Simulation summary

When Ba2OsP2 (I4/mmm, tetragonal) is calculated with r2SCAN meta-GGA, the cell volume is 311.0 Å³, the number of atoms in the cell is 10 and the volume per atom is 31.10 Å³.
We ran rVV10 on Mn7SiO12 (I41/acd, tetragonal) and found that its cell volume (Z = 8) is 1710 Å³.
We ran DFT (PBEsol) on AgRhTe2 (R-3m, rhombohedral) and found that its cell volume (hexagonal axes, 12 atoms) is 319.8 Å³.
When TiW4 (Fmmm, orthorhombic) is calculated with PET-MAD-S 1.6 (machine-learned potential), the cell volume is 320.5 Å³, the number of formula units Z is 4 and the volume per atom is 16.03 Å³.